AgNbWO6 (P-31c) by DFT (r2SCAN) -> volume of the conventional unit cell 237.1 Å³, number of atoms in the cell 18
rhombohedral Ba2HgO6Ta (R-3) by r2SCAN+rVV10 -> unit cell volume (hexagonal axes) 444.0 Å³, number of formula units Z 3
CaIrIn2 (Cmcm) by DFT (PBEsol) -> unit cell volume 348.1 Å³, number of atoms in the cell 16
triclinic C17H14ClNO5 (P-1) by r2SCAN+rVV10 -> cell volume (Z = 2) 770.6 Å³, volume per atom 10.14 Å³
trigonal GaLi2O4Rh (P-3m1) by SCAN -> volume of the conventional unit cell 89.69 Å³, number of atoms in the cell 8
cubic Fe2MnMo (F-43m) by DFT (r2SCAN) -> unit cell volume (16 atoms) 201.1 Å³
tetragonal Ga5HfIr (P4/mmm) by PET-MAD-S 1.6 (machine-learned potential) -> volume of the conventional unit cell (Z = 1) 118.3 Å³
monoclinic Cl6K2LiTm (P2_1/c) by r2SCAN+rVV10 -> unit cell volume (20 atoms) 504.8 Å³, volume per atom 25.24 Å³
hexagonal Pb2SnTi12Tl (P-6m2) by DFT (r2SCAN) -> cell volume V 291.1 Å³, number of atoms in the cell 16, volume per atom 18.19 Å³
monoclinic As2FeNiZr4 (Pm) by DFT (PBEsol) -> volume of the unit cell 137.8 Å³, number of atoms in the cell 8
tetragonal Au4CuGa2Mn (P4/mmm) by PET-OMat-S (machine-learned potential) (remark: not the ground state) -> conventional cell volume 130.3 Å³, number of formula units Z 1, volume per atom 16.29 Å³
trigonal AsMnNSn (P3m1) by DFT (PBEsol) -> cell volume (Z = 1) 71.01 Å³
hexagonal Sb3Sc3Zr2 (P6_3/mcm) by DFT (PBE) -> cell volume 367.4 Å³, number of atoms in the cell 16
rhombohedral Ag3CdNa2 (R-3m) by DFT (r2SCAN) -> unit cell volume (hexagonal axes, Z = 3) 386.5 Å³
monoclinic ordered Ge0.75Si0.25 (C2/m) by DFT (r2SCAN) -> unit-cell volume 353.0 Å³, number of atoms in the cell 16
orthorhombic Ga2InN3 (C222) by DFT (PBEsol) -> cell volume V 303.3 Å³, number of atoms in the cell 24
tetragonal CdO4Sn3 (P4mm) by rev-vdW-DF2 -> volume of the unit cell (8 atoms) 144.3 Å³
Fe5Co3 (Cmmm) by DFT (PBE) -> cell volume 183.7 Å³, number of formula units Z 2, volume per atom 11.48 Å³
Nb2CrB2 (P4/mbm) by DFT (r2SCAN) -> conventional cell volume 114.1 Å³, number of formula units Z 2, volume per atom 11.41 Å³
rhombohedral As4O9Pb3 (R3) by hybrid DFT (HSE06) -> conventional cell volume (hexagonal axes) 1073 Å³, number of formula units Z 3, volume per atom 22.35 Å³
trigonal Ag3CaSr2 (P-3m1) by DFT (PBEsol) -> conventional cell volume 323.4 Å³, number of formula units Z 2, volume per atom 26.95 Å³
monoclinic O8P2ScSr (C2/m) by DFT (r2SCAN) -> unit cell volume (Z = 2) 331.0 Å³
trigonal AlCl7Se (P3) by r2SCAN+rVV10 -> cell volume (Z = 1) 265.6 Å³
orthorhombic B2FeW (Pnma) by DFT (r2SCAN) -> volume of the conventional unit cell 146.1 Å³, number of atoms in the cell 16
SrCaMg2Zn2Ge4 (C222) by DFT (PBEsol) -> volume of the conventional unit cell (20 atoms) 415.5 Å³
In2GaAsSb2 (P3m1) by PBEsol+D3(BJ) -> unit cell volume (Z = 2) 351.4 Å³
monoclinic H8Mn3O12P2 (P2_1/c) by CHGNet 0.3.0 (machine-learned potential) (remark: not the ground state) -> conventional cell volume 481.7 Å³, number of formula units Z 2
tetragonal Pt4Rh4V (I4/mmm) by DFT (r2SCAN) -> unit cell volume (Z = 2) 256.7 Å³
orthorhombic InS3SeSmSr (Pnma) by r2SCAN+rVV10 -> unit cell volume 819.0 Å³, number of atoms in the cell 28, volume per atom 29.25 Å³
rock-salt lanthanum monotelluride by rev-vdW-DF2 -> volume of the unit cell (8 atoms) 273.1 Å³
D022 titanium trialuminide by EAM (force field) (remark: doubtful: it relaxed to a cell whose proportions differ from the given one's by over 8%) -> unit cell volume (8 atoms) 133.4 Å³
monoclinic ClH2NpO2 (P2_1/m) by r2SCAN+U -> unit cell volume (Z = 2) 155.2 Å³